Within r2SCAN+rVV10 shifted to the HSE06 gap, C24H14O (space group P2_1, monoclinic) is found to have a computed onset energy in excess of the band gap E_g of 0.03 eV, a threshold energy for direct absorption of 10 per micrometer of 2.70 eV, a direct absorption coefficient at 589 nm of 0.00 per μm and an ideal solar cell efficiency η (thickness L = 0.5 μm, direct absorption) of 9.0 %.

Within r2SCANh, Mg16MnSn15O48 (space group R3) (remark: the magnetic order is undecided) is found to have a magnetic moment per atom of 0.04 Bohr magnetons per atom.

AlVO4 (010) (space group P-1, triclinic) (top layer O, then AlVO (out of Al2VO2), O and O, from the bulk band edges) was studied in HSE06, where its E_vac − E_VBM equals 8.64 eV.

Within PBE0, Sr2FeCuO4 (space group C2/m) (at 1.5 GPa) is found to have a computed band gap of 3.27 eV.

Ti substituting for Ta in M-type GdTaO4 (space group C2/c) (1 in 4) was studied in PBEsol, where its energy of substitution equals 2.14 eV.

Within r2SCAN, the (001) surface of ZnO2 (space group Pa-3) (9.8 Å film) is found to have a surface formation energy of 0.80 J/m^2.

Within BLYP, Sr2Ni2SiGe5 (space group Amm2, orthorhombic) (remark: doubtful: it includes the strain energy of another functional's geometry) is found to have an E_form of -0.33 eV per atom.

Zr2Ti2C3 (space group C2/m, monoclinic) was studied in r2SCAN+DMFT at 600 K with a fixed double counting, paramagnetic, where its paramagnetic DMFT band gap equals 0.0 eV, its DFT+DMFT mass enhancement factor equals 1.08, its DMFT electronic specific heat coefficient per formula unit equals 6.6 mJ/(mol K²), its largest single-axis instantaneous local moment from dynamical mean-field theory equals 1.50 μB and its largest dynamically screened local magnetic moment along a single axis in the paramagnetic phase (DMFT) equals 0.08 μB.